Calculations on AuGaO2 (R-3m, #166) with DFT (PBEsol) yield a lowest optical phonon at the zone centre (negative if imaginary) of 98.48 cm⁻¹.
With Stillinger-Weber (force field), we obtain for HgCdSe2 (Cm, #8) (constrained to the HgCdS2 lattice) a lowest optical phonon at the zone centre (negative if imaginary) of 53.89 cm⁻¹.